With r2SCAN, we obtain for Pd$_{2}$PtAg (#166) a plasma frequency of 6.22 eV, a square root of the mean-square Fermi velocity of 4.82 ×10⁵ m/s, a ρ$_{0λ}$ product of 7.81 ×10⁻¹⁶ Ω m², a smallest intraband plasma frequency of 5.08 eV, a highest plasma frequency ω$_{p}$ in any direction of 6.71 eV and a figure of merit ρλ along the optimal transport axis of 6.46 ×10⁻¹⁶ Ω m². Calculations on Ti4Ga2CO (P-3m1) with r2SCAN yield a plasma frequency of 2.72 eV, a square root of the mean-square Fermi velocity of 3.14 ×10⁵ m/s, a ρ$_{0λ}$ product of 21.9 ×10⁻¹⁶ Ω m², a smallest intraband plasma frequency of 1.43 eV, a highest plasma frequency ω$_{p}$ in any direction of 3.18 eV and a figure of merit ρλ along the optimal transport axis of 16.1 ×10⁻¹⁶ Ω m². With r2SCAN, we obtain for cubic FeGe a plasma frequency of 1.44 eV, a square root of the mean-square Fermi velocity of 1.98 ×10⁵ m/s and a ρ$_{0λ}$ product of 52.1 ×10⁻¹⁶ Ω m². Calculations on PdAg (#59) with r2SCAN yield a plasma frequency of 5.68 eV, a square root of the mean-square Fermi velocity of 7.77 ×10⁵ m/s, a ρ$_{0λ}$ product of 12.5 ×10⁻¹⁶ Ω m², a smallest intraband plasma frequency of 5.55 eV, a highest plasma frequency ω$_{p}$ in any direction of 5.83 eV and a figure of merit ρλ along the optimal transport axis of 10.9 ×10⁻¹⁶ Ω m². Calculations on AgNiPd$_{2}$O$_{6}$ (#12) with r2SCAN+U yield a plasma frequency of 0.26 eV, a square root of the mean-square Fermi velocity of 1.11 ×10⁵ m/s, a ρ$_{0λ}$ product of 921 ×10⁻¹⁶ Ω m², a smallest intraband plasma frequency of 0.24 eV, a highest plasma frequency ω$_{p}$ in any direction of 0.27 eV and a figure of merit ρλ along the optimal transport axis of 860 ×10⁻¹⁶ Ω m². With r2SCAN, we obtain for BaCaIn2Sn2 (P-3m1) a plasma frequency of 3.28 eV, a square root of the mean-square Fermi velocity of 6.05 ×10⁵ m/s, a ρ$_{0λ}$ product of 28.7 ×10⁻¹⁶ Ω m², a smallest intraband plasma frequency of 3.14 eV, a highest plasma frequency ω$_{p}$ in any direction of 3.55 eV and a figure of merit ρλ along the optimal transport axis of 25.7 ×10⁻¹⁶ Ω m². Calculations on Y2Ru3Si5 (P4/mnc) with r2SCAN yield a plasma frequency of 1.68 eV, a square root of the mean-square Fermi velocity of 2.87 ×10⁵ m/s, a ρ$_{0λ}$ product of 52.5 ×10⁻¹⁶ Ω m², a smallest intraband plasma frequency of 1.45 eV, a highest plasma frequency ω$_{p}$ in any direction of 2.06 eV and a figure of merit ρλ along the optimal transport axis of 36.9 ×10⁻¹⁶ Ω m². With r2SCAN, we obtain for Ca$_{3}$YIn$_{4}$ (#123) a plasma frequency of 4.81 eV, a square root of the mean-square Fermi velocity of 7.16 ×10⁵ m/s, a ρ$_{0λ}$ product of 16.7 ×10⁻¹⁶ Ω m², a smallest intraband plasma frequency of 4.80 eV, a highest plasma frequency ω$_{p}$ in any direction of 4.84 eV and a figure of merit ρλ along the optimal transport axis of 16.6 ×10⁻¹⁶ Ω m². With r2SCAN, we obtain for NiAs-type CoAs a plasma frequency of 4.52 eV, a square root of the mean-square Fermi velocity of 4.67 ×10⁵ m/s, a ρ$_{0λ}$ product of 11.6 ×10⁻¹⁶ Ω m², a smallest intraband plasma frequency of 4.26 eV, a highest plasma frequency ω$_{p}$ in any direction of 4.64 eV and a figure of merit ρλ along the optimal transport axis of 10.7 ×10⁻¹⁶ Ω m². Calculations on Sc$_{4}$SnBiTe$_{2}$ (#10) with r2SCAN+rVV10 yield a plasma frequency of 3.38 eV, a square root of the mean-square Fermi velocity of 6.04 ×10⁵ m/s, a ρ$_{0λ}$ product of 26.2 ×10⁻¹⁶ Ω m², a smallest intraband plasma frequency of 3.35 eV, a highest plasma frequency ω$_{p}$ in any direction of 3.43 eV and a figure of merit ρλ along the optimal transport axis of 25.6 ×10⁻¹⁶ Ω m². Calculations on Y$_{3}$Ni$_{2}$Sn$_{3}$ (#63) with r2SCAN yield a plasma frequency of 2.54 eV, a square root of the mean-square Fermi velocity of 3.85 ×10⁵ m/s, a ρ$_{0λ}$ product of 32.1 ×10⁻¹⁶ Ω m², a smallest intraband plasma frequency of 2.01 eV, a highest plasma frequency ω$_{p}$ in any direction of 3.07 eV and a figure of merit ρλ along the optimal transport axis of 23.9 ×10⁻¹⁶ Ω m². With r2SCAN, we obtain for CaFeRhAs2 (I-4m2) a plasma frequency of 1.90 eV, a square root of the mean-square Fermi velocity of 1.87 ×10⁵ m/s and a ρ$_{0λ}$ product of 29.6 ×10⁻¹⁶ Ω m². With r2SCAN, we obtain for Mg$_{6}$AuSn$_{2}$ (#71) a plasma frequency of 4.45 eV, a square root of the mean-square Fermi velocity of 6.82 ×10⁵ m/s, a ρ$_{0λ}$ product of 18.0 ×10⁻¹⁶ Ω m², a smallest intraband plasma frequency of 4.16 eV, a highest plasma frequency ω$_{p}$ in any direction of 4.69 eV and a figure of merit ρλ along the optimal transport axis of 16.4 ×10⁻¹⁶ Ω m². With r2SCAN, we obtain for CaPt$_{2}$Al (#59) a plasma frequency of 4.73 eV, a square root of the mean-square Fermi velocity of 7.70 ×10⁵ m/s, a ρ$_{0λ}$ product of 17.8 ×10⁻¹⁶ Ω m², a smallest intraband plasma frequency of 2.40 eV, a highest plasma frequency ω$_{p}$ in any direction of 5.73 eV and a figure of merit ρλ along the optimal transport axis of 12.2 ×10⁻¹⁶ Ω m². Calculations on ZrPt$_{9}$Sb$_{2}$ (#123) with r2SCAN yield a plasma frequency of 2.93 eV, a square root of the mean-square Fermi velocity of 3.06 ×10⁵ m/s, a ρ$_{0λ}$ product of 20.6 ×10⁻¹⁶ Ω m², a smallest intraband plasma frequency of 2.33 eV, a highest plasma frequency ω$_{p}$ in any direction of 3.19 eV and a figure of merit ρλ along the optimal transport axis of 18.1 ×10⁻¹⁶ Ω m². With r2SCAN, we obtain for Nb4Co4Si7 (I4/mmm) a plasma frequency of 2.38 eV, a square root of the mean-square Fermi velocity of 2.36 ×10⁵ m/s, a ρ$_{0λ}$ product of 23.0 ×10⁻¹⁶ Ω m², a smallest intraband plasma frequency of 2.16 eV, a highest plasma frequency ω$_{p}$ in any direction of 2.76 eV and a figure of merit ρλ along the optimal transport axis of 19.0 ×10⁻¹⁶ Ω m². With r2SCAN+rVV10, we obtain for Ca6AlSb2 (P-62m) a plasma frequency of 1.26 eV, a square root of the mean-square Fermi velocity of 2.42 ×10⁵ m/s, a ρ$_{0λ}$ product of 90.0 ×10⁻¹⁶ Ω m², a smallest intraband plasma frequency of 1.10 eV, a highest plasma frequency ω$_{p}$ in any direction of 1.54 eV and a figure of merit ρλ along the optimal transport axis of 58.7 ×10⁻¹⁶ Ω m². Calculations on Fe2IrSi (Immm) with r2SCAN yield a plasma frequency of 5.31 eV, a square root of the mean-square Fermi velocity of 5.64 ×10⁵ m/s, a ρ$_{0λ}$ product of 11.0 ×10⁻¹⁶ Ω m², a smallest intraband plasma frequency of 4.30 eV, a highest plasma frequency ω$_{p}$ in any direction of 6.20 eV and a figure of merit ρλ along the optimal transport axis of 8.06 ×10⁻¹⁶ Ω m². Calculations on Ca$_{2}$RuO$_{4}$ (#139) with r2SCAN yield a plasma frequency of 2.56 eV, a square root of the mean-square Fermi velocity of 3.73 ×10⁵ m/s, a ρ$_{0λ}$ product of 30.7 ×10⁻¹⁶ Ω m², a smallest intraband plasma frequency of 0.74 eV, a highest plasma frequency ω$_{p}$ in any direction of 3.10 eV and a figure of merit ρλ along the optimal transport axis of 21.5 ×10⁻¹⁶ Ω m². With r2SCAN+rVV10, we obtain for Ag$_{3}$AlTe$_{4}$ (#121) a plasma frequency of 2.92 eV, a square root of the mean-square Fermi velocity of 3.72 ×10⁵ m/s, a ρ$_{0λ}$ product of 24.0 ×10⁻¹⁶ Ω m², a smallest intraband plasma frequency of 2.90 eV, a highest plasma frequency ω$_{p}$ in any direction of 2.97 eV and a figure of merit ρλ along the optimal transport axis of 23.4 ×10⁻¹⁶ Ω m². Calculations on CaPt4Al6 (P-6m2) with r2SCAN yield a plasma frequency of 5.00 eV, a square root of the mean-square Fermi velocity of 6.01 ×10⁵ m/s, a ρ$_{0λ}$ product of 13.9 ×10⁻¹⁶ Ω m², a smallest intraband plasma frequency of 3.99 eV, a highest plasma frequency ω$_{p}$ in any direction of 6.57 eV and a figure of merit ρλ along the optimal transport axis of 9.35 ×10⁻¹⁶ Ω m². With r2SCAN, we obtain for Y$_{2}$Cu$_{6}$Zn (#164) a plasma frequency of 4.73 eV, a square root of the mean-square Fermi velocity of 5.34 ×10⁵ m/s, a ρ$_{0λ}$ product of 12.9 ×10⁻¹⁶ Ω m², a smallest intraband plasma frequency of 4.54 eV, a highest plasma frequency ω$_{p}$ in any direction of 4.81 eV and a figure of merit ρλ along the optimal transport axis of 12.8 ×10⁻¹⁶ Ω m². With r2SCAN, we obtain for YMg6Zn6 (Immm) a plasma frequency of 4.97 eV, a square root of the mean-square Fermi velocity of 8.42 ×10⁵ m/s, a ρ$_{0λ}$ product of 17.9 ×10⁻¹⁶ Ω m², a smallest intraband plasma frequency of 4.07 eV, a highest plasma frequency ω$_{p}$ in any direction of 6.03 eV and a figure of merit ρλ along the optimal transport axis of 12.9 ×10⁻¹⁶ Ω m². Calculations on Mg$_{4}$NiPd$_{3}$ (#166) with r2SCAN yield a plasma frequency of 6.64 eV, a square root of the mean-square Fermi velocity of 7.45 ×10⁵ m/s, a ρ$_{0λ}$ product of 8.80 ×10⁻¹⁶ Ω m², a smallest intraband plasma frequency of 6.62 eV, a highest plasma frequency ω$_{p}$ in any direction of 6.65 eV and a figure of merit ρλ along the optimal transport axis of 8.74 ×10⁻¹⁶ Ω m².